First-principles data

We ran r²SCAN on Sc3RuAl2 (P4/mmm, No. 123) and found that its distance to the convex hull is 0.0 meV atom⁻¹, its cohesive energy per atom is 4.85 eV atom⁻¹, its density of states at the Fermi level is 0.32 per eV per atom, its bare electronic specific heat coefficient γ is 4.44 mJ/(mol K²) and its crystal density is 4.39 g/cm^3. When Tl2PaPuSe4 (P2/m, No. 10) is calculated with r²SCAN+rVV10, the distance to the convex hull is 53 meV atom⁻¹, the cohesive energy per atom is 4.53 eV atom⁻¹, the density of states at the Fermi level is 0.34 per eV per atom, the bare electronic specific heat coefficient γ is 6.32 mJ/(mol K²), the crystal density is 8.42 g/cm^3 and the ΔE_f with SOC is -1.222 eV atom⁻¹.